Computed values

* Sn₃Ge₂Pb [No. 44]: PET-OMAD-S (machine-learned potential) volume of the unit cell (12 atoms) 378.1 Å³
* NbBiPb₂O₆ [No. 146]: r2SCAN+rVV10 cell volume (hexagonal axes, 30 atoms) 470.7 Å³
* PdS₂F [No. 20]: HISS unit cell volume 262.7 Å³, number of formula units Z 4
* SnGeSe₄ [No. 12]: r2SCAN+rVV10 (remark: doubtful: two programs disagree under rev-vdW-DF2) unit cell volume 301.7 Å³, number of atoms in the cell 12, volume per atom 25.14 Å³
* Li₂CO₃ [No. 12]: PBE cell volume V (24 atoms) 226.3 Å³
* β-Si₃N₄: PBE unit cell volume (Z = 2) 148.7 Å³, volume per atom 10.62 Å³
* TiZrSrBaO₆ [No. 216]: PBEsol unit cell volume 529.4 Å³, number of formula units Z 4, volume per atom 13.23 Å³
* CoPd7Ga4 [P21/m]: r2SCAN conventional cell volume 344.6 Å³, number of formula units Z 2, volume per atom 14.36 Å³